Simulation summary

When orthorhombic Ca2HfO4 in No. 55 (at 600 kelvin) is calculated with r²SCAN, the phonon frequency below which 50% of the heat is carried is 79 cm⁻¹ and the phonon frequency below which 90% of the heat is carried is 269 cm⁻¹.